{"compound": "zinc blende GaAs", "space_group": "No. 216", "system": "(001) plane strained biaxially by +1.2%", "method": "DFT-PBEsol", "bulk modulus [GPa]": 65, "lab value": "unstrained GaAs (F-43m): bulk modulus 75.4 GPa (single crystal, 298 K, from single-crystal elastic constants)"}